{"formula": "Mo12Ru6SnSe24", "sg": "P-1, No. 2", "xc": "r²SCAN+rVV10", "volume of the conventional unit cell (Z = 1) [Å³]": 908.2}
{"formula": "Hf4S5Se2Te", "sg": "Cm, No. 8", "xc": "PET-MAD-S 1.6 (machine-learned potential)", "cell volume [Å³]": 592.6, "number of formula units Z": 2}
{"formula": "PtHfGe", "sg": "Pnma, No. 62", "xc": "r²SCAN", "unit cell volume [Å³]": 201.5, "number of formula units Z": 4}
{"formula": "P12O25", "sg": "Pmn2_1, No. 31", "xc": "r²SCAN+rVV10", "volume of the conventional unit cell [Å³]": 878.4, "number of formula units Z": 2}
{"formula": "Rh2CuAl2", "sg": "P3m1", "xc": "r²SCAN", "volume of the conventional unit cell [Å³]": 74.23, "number of formula units Z": 1}
{"formula": "AlGaIn2As4", "sg": "R3m, No. 160", "xc": "PET-OMat-S (machine-learned potential)", "unit cell volume (hexagonal axes) [Å³]": 638.6, "number of formula units Z": 3, "volume per atom [Å³]": 26.61}
{"formula": "Ge2ScInS5", "sg": "P3m1, No. 156", "xc": "rVV10", "cell volume V (18 atoms) [Å³]": 405.0}
{"formula": "delafossite AgLuO2", "sg": "R-3m, No. 166", "xc": "r²SCAN+rVV10", "unit cell volume (hexagonal axes, Z = 3) [Å³]": 184.9, "volume per atom [Å³]": 15.41}